Compound  Space group  Method  Result
monoclinic AsPH4Cl2  Cm  r²SCAN+D4  cell volume 273.9 Å³; number of formula units Z 2; volume per atom 17.12 Å³
tetragonal MgCu2GeTe4  I-42m  PBEsol  conventional cell volume 445.5 Å³; number of formula units Z 2
tetragonal Y2MgGa2  P4/mbm  r2SCAN  unit cell volume 233.3 Å³; number of formula units Z 2
monoclinic C14H18Au2Cl4N2  C2/m  rVV10  volume of the unit cell (Z = 2) 885.3 Å³
Ga3P4  P63/mmc  r²SCAN+rVV10  unit cell volume (14 atoms) 275.9 Å³
monoclinic HfNbNO3  P2_1  PBEsol  conventional cell volume 131.9 Å³; number of formula units Z 2
AgGaClBr3  P1  PET-OMAD-S (machine-learned potential)  unit-cell volume (6 atoms) 189.0 Å³
monoclinic AgAuTa2S6  C2/m  r2SCAN  volume of the unit cell (20 atoms) 373.2 Å³